First-principles data

DFT-LDA gives Heusler ScPd2Al in No. 225 a min. optical phonon freq. at Γ (imag. as negative) of 103.0 1/cm.
DFT-LDA predicts that half-Heusler TiNiGe has a min. optical phonon freq. at Γ (imag. as negative) of 253.1 1/cm.
DFT (PBE) predicts that B2 MgAu in No. 221 (-2.4% uniaxial strain along [001]) has a min. optical phonon freq. at Γ (imag. as negative) of 202.2 1/cm.
DFT (PBEsol) gives HfWNb2N4 (hafnium tungsten niobium nitride) in No. 187 a min. optical phonon freq. at Γ (imag. as negative) of 78.21 1/cm, a ρab (phonon-limited, 300 K) of 30.47 μΩ·cm, a ρph(300 K) along c of 142.4 μΩ·cm, an electron-phonon mass enhancement parameter λ of 0.548 and a 300 K electron mean free path of 3.993 nm.
MS2 predicts that Rb2PtC2 in P-3m1 has a min. optical phonon freq. at Γ (imag. as negative) of 37.85 1/cm.
PET-MAD-S 1.6 (machine-learned potential) predicts that hexagonal sodium phosphide in No. 194 (-2% biaxial strain in the (0001) plane) has a min. optical phonon freq. at Γ (imag. as negative) of 85.39 1/cm.
SevenNet-l3i5 (machine-learned potential) gives the In-Au-Pd-Sn compound InAuPdSn in No. 156 a min. optical phonon freq. at Γ (imag. as negative) of 64.91 1/cm.
vdW-DF-C09 predicts that hexagonal close-packed titanium (-2.4% biaxial strain in the (0001) plane) has a min. optical phonon freq. at Γ (imag. as negative) of 120.9 1/cm.